* TaSr2RbO5 [Immm]: r2SCAN unit-cell volume (Z = 2) 289.4 Å³, volume per atom 16.08 Å³
* Zr6O [P-31m]: r2SCAN unit-cell volume 143.2 Å³, number of atoms in the cell 7, volume per atom 20.46 Å³
* PtTa [Cmcm]: EAM (force field) unit-cell volume (8 atoms) 136.2 Å³
* DyIBr [P21/m]: HSE06+D3(BJ) unit-cell volume (Z = 2) 216.8 Å³
* SnC2O6 [C222]: PBEsol unit-cell volume (Z = 2) 216.8 Å³
* GaHg2KS4 [I222]: r2SCAN+rVV10 unit-cell volume (16 atoms) 404.2 Å³, volume per atom 25.26 Å³
* Zr2CaBaO6 [Pmm2]: PBEsol unit-cell volume (10 atoms) 143.3 Å³
* AlCuSO [P2/m]: r2SCAN unit-cell volume (8 atoms) 105.0 Å³, volume per atom 13.12 Å³